MgS (space group #186); PBE+D3(BJ); cell volume (Z = 8): 355.4 Å³; volume per atom: 22.21 Å³
KLiTa2O6 (space group #225); DFT-PBEsol; volume of the conventional unit cell: 497.5 Å³; number of formula units Z: 4; volume per atom: 12.44 Å³
BiGeTe2 (space group #166); optB86b-vdW; unit-cell volume (hexagonal axes): 356.5 Å³; number of formula units Z: 3
Cs2SnCl6 (space group #164); PET-MAD-S 1.6+D3(BJ) (machine-learned potential); unit cell volume (9 atoms): 273.1 Å³
GaAlTeS (space group #156); PET-OMat-S+D3(BJ) (machine-learned potential); volume of the unit cell: 101.2 Å³; number of atoms in the cell: 4; volume per atom: 25.29 Å³
Na2Pb3Cl8 (space group #12); r2SCAN+rVV10; volume of the conventional unit cell (26 atoms): 761.5 Å³
Al4AsP2Sb (space group #38); DFT-PBE; unit cell volume: 378.6 Å³; number of formula units Z: 2
Hf3AlC (space group #63); r2SCAN+rVV10; cell volume (Z = 4): 343.2 Å³
CaSiN2 (space group #122); DFT (r2SCAN); conventional cell volume (16 atoms): 191.7 Å³
Cu2AlGaO4 (space group P-3m1); PET-OMat-S+D3(BJ) (machine-learned potential); volume of the unit cell (8 atoms): 84.15 Å³; volume per atom: 10.52 Å³
ZrTiN2 (space group #174); PET-MAD-S 1.6 (machine-learned potential); unit cell volume: 141.9 Å³; number of atoms in the cell: 12; volume per atom: 11.83 Å³
V2InC (space group #194); DFT-PBEsol; volume of the unit cell: 103.8 Å³; number of atoms in the cell: 8